DFT results

| crystal | symmetry | functional | result |
|---|---|---|---|
| tetragonal V2TcSi | P4_2/mmc, no. 131 | DFT (r2SCAN) | volume of the conventional unit cell 103.6 Å³; number of formula units Z 2 |
| WO2 | P21/c | DFT (PBE) | volume of the conventional unit cell 122.2 Å³; number of formula units Z 4 |
| Be3PdTe4 | P-4m2 | r2SCAN+rVV10 | volume of the conventional unit cell (16 atoms) 374.6 Å³ |
| orthorhombic Sc3AlO | Pmmm, no. 47 | MACE-MPA-0 (machine-learned potential) | volume of the conventional unit cell (5 atoms) 86.14 Å³; volume per atom 17.23 Å³ |
| tetragonal Y3Ni2O6 | I4/mmm, no. 139 | DFT (PBEsol) | volume of the conventional unit cell 256.2 Å³; number of atoms in the cell 22; volume per atom 11.64 Å³ |
| BaMg2Bi2 | P-3m1 | PET-OMAD-S+D3(BJ) (machine-learned potential) | volume of the conventional unit cell 158.6 Å³; number of atoms in the cell 5; volume per atom 31.72 Å³ |
| cubic LiTi2Tc | Fm-3m, no. 225 | DFT (r2SCAN) | volume of the conventional unit cell (Z = 4) 238.4 Å³; volume per atom 14.90 Å³ |
| tetragonal AgGaSnSe4 | I-4, no. 82 | r2SCAN+rVV10 | volume of the conventional unit cell 373.9 Å³; number of atoms in the cell 14 |
| hexagonal Hg3PdGa2Al3 | P-62m, no. 189 | hybrid DFT (HSE06) | volume of the conventional unit cell 172.5 Å³; number of atoms in the cell 9 |
| tetragonal LaAg2SnGe | I4mm, no. 107 | AM05 | volume of the conventional unit cell 219.5 Å³; number of formula units Z 2 |
| scheelite-type calcium molybdenum oxide | I4_1/a, no. 88 | r2SCANh | volume of the conventional unit cell 309.4 Å³; number of atoms in the cell 24 |
| trigonal TaMoSe3Te | P3m1, no. 156 | PBE+D3(BJ) | volume of the conventional unit cell 129.6 Å³; number of atoms in the cell 6 |
| monoclinic La2TiO5 | P2_1/c, no. 14 | DFT (PBEsol) | volume of the conventional unit cell (32 atoms) 489.3 Å³ |
| hcp platinum | P6_3/mmc, no. 194 | DFT (PBE) | volume of the conventional unit cell 31.36 Å³; number of atoms in the cell 2 |
| K3Ir2O6F3 | R-3c | DFT (r2SCAN) | volume of the conventional unit cell (hexagonal axes, 84 atoms) 1261 Å³ |
| LaOsGe | P4/nmm | DFT (r2SCAN) | volume of the conventional unit cell 134.0 Å³; number of atoms in the cell 6 |
| trigonal GaAl2PAs2 | P3m1, no. 156 | RPBE | volume of the conventional unit cell (6 atoms) 141.1 Å³; volume per atom 23.51 Å³ |
| cubic Fe11Si5 | Pm-3m, no. 221 | OFR2 | volume of the conventional unit cell (Z = 1) 167.0 Å³; volume per atom 10.44 Å³ |
| monoclinic TlInBi2O8 | C2/m, no. 12 | BEEF-vdW | volume of the conventional unit cell 406.6 Å³; number of formula units Z 2 |
| orthorhombic CaMgFe4O8 | Pmn2_1, no. 31 | PBE+U | volume of the conventional unit cell (Z = 2) 332.6 Å³ |
| monoclinic Rb3Na2LiI6 | C2/m, no. 12 | r2SCAN+rVV10 | volume of the conventional unit cell 934.3 Å³; number of atoms in the cell 24 |
| trigonal CrV4MoO9 | P-3, no. 147 | hybrid DFT (HSE06) | volume of the conventional unit cell (Z = 2) 306.3 Å³ |
| Co3Pd | Pmmm | MACE-MPA-0 (machine-learned potential) | volume of the conventional unit cell (4 atoms) 48.95 Å³ |
| thiogallate-type cadmium aluminum sulfide | - | r2SCAN+rVV10 | volume of the conventional unit cell (14 atoms) 312.5 Å³ |